## rhombohedral Cd-Zn-Ga compound Cd2Zn3Ga3 in R32
HSE06 results
cell volume (hexagonal axes, 24 atoms): 445.5 Å³

## orthorhombic rhodium boride RhB in Pnma
r2SCAN results
cell volume: 77.44 Å³
number of formula units Z: 4

## tetragonal La-Al compound LaAl4 in I4/mmm
PBEsol results
conventional cell volume: 207.5 Å³
number of atoms in the cell: 10

## orthorhombic Ru-Ir-Ni-Al compound RuIrNi2Al4 in Pmm2
PBEsol results
unit cell volume: 100.6 Å³
number of formula units Z: 1

## bcc W
r2SCAN results
unit cell volume (2 atoms): 31.95 Å³

## trigonal Mg5ZnSTe5 in P3m1
r2SCAN+rVV10 results
unit cell volume: 366.4 Å³
number of atoms in the cell: 12
volume per atom: 30.53 Å³

## tetragonal Mo-Co-Pt compound MoCo2Pt in I4/mmm
PBEsol results
volume of the unit cell (Z = 2): 100.8 Å³

## rhombohedral AgHgSbI6 in R3
r2SCAN+rVV10 results
unit cell volume (hexagonal axes): 982.8 Å³
number of formula units Z: 3

## CdZnSe2 in R3m
r2SCAN results
unit cell volume (hexagonal axes): 308.7 Å³
number of formula units Z: 3
volume per atom: 25.72 Å³

## monoclinic tungsten molybdenum selenide WMoSe4 in Cm
r2SCAN+D3(BJ) results
volume of the unit cell: 246.2 Å³
number of formula units Z: 2

## tetragonal barium copper zinc germanide BaCuZnGe2 in I-4m2
r2SCAN+SOC results
cell volume V: 207.1 Å³
number of atoms in the cell: 10
volume per atom: 20.71 Å³

## tetragonal Hf-Ti-Mo-Pd compound HfTiMoPd in P4mm
r2SCAN results
unit-cell volume (Z = 1): 67.48 Å³

## rhombohedral manganese cobalt titanium oxide MnCoTi2O6 in R3
PBEsol results
remark: not the ground state
cell volume V (hexagonal axes, Z = 3): 288.9 Å³
volume per atom: 9.630 Å³

## pyrite PdSe2
MACE-MPA-0 (machine-learned potential) results
volume of the conventional unit cell (Z = 4): 245.0 Å³

## trigonal ordered Sn0.25Si0.75 in P3m1
r2SCAN results
unit cell volume (12 atoms): 281.4 Å³

## L10 ZnPt in P4/mmm
HSE12 results
conventional cell volume (Z = 1): 28.48 Å³

## hexagonal Zr4C2BiSb in P-6m2
r2SCAN results
unit cell volume: 147.4 Å³
number of atoms in the cell: 8
volume per atom: 18.43 Å³

## Hg4GeS6 in Cc
HSE06 results
unit cell volume (Z = 4): 1078 Å³

## tetragonal Cu-Al compound CuAl8 in I4/mmm
HSEsol results
conventional cell volume: 278.7 Å³
number of atoms in the cell: 18

## tetragonal Y-Ru-Ni compound Y4RuNi in I422
HSE03 results
unit cell volume: 290.2 Å³
number of formula units Z: 2

## hexagonal Zr3SiC2 in P6_3/mmc
r2SCAN results
volume of the conventional unit cell (12 atoms): 182.6 Å³

## rhombohedral yttrium indium gallium oxide Y2InGaO6 in R3
PBEsol results
cell volume (hexagonal axes): 378.8 Å³
number of atoms in the cell: 30

## orthorhombic Sr-Ag compound Sr2Ag in Pnnm
PET-OMat-S (machine-learned potential) results
unit cell volume (Z = 2): 263.3 Å³
volume per atom: 43.89 Å³

## rhombohedral Sc2Bi3Sb3S12 in R3
SevenNet-l3i5 (machine-learned potential) results
unit cell volume (hexagonal axes, 60 atoms): 1602 Å³
volume per atom: 26.69 Å³

## corundum-type Rh2O3
PBE results
volume of the conventional unit cell (hexagonal axes, Z = 6): 325.3 Å³

## rhombohedral sodium indium osmium oxide Na3In3OsO8 in R-3m
r2SCAN results
volume of the unit cell (hexagonal axes): 586.8 Å³
number of atoms in the cell: 45

## Tc5FeRh2 in Amm2
r2SCAN results
volume of the conventional unit cell: 219.8 Å³
number of formula units Z: 2

## NiAs-type PtBi
MS2 results
conventional cell volume (4 atoms): 89.89 Å³

## hexagonal vanadium niobium selenide VNbSe4 in P-6m2
PBE+D3(BJ) results
cell volume V (Z = 1): 121.5 Å³

## monoclinic silver gold selenide AgAu5Se3 in C2/m
r2SCAN+rVV10 results
unit cell volume: 3180 Å³
number of atoms in the cell: 144

## tetragonal Mg-La-Cd compound Mg4LaCd in P4/mmm
WC results
cell volume V (6 atoms): 144.8 Å³

## tetragonal beryllium gallium tin phosphide BeGa2SnP4 in P-42m
r2SCAN results
volume of the unit cell: 161.2 Å³
number of formula units Z: 1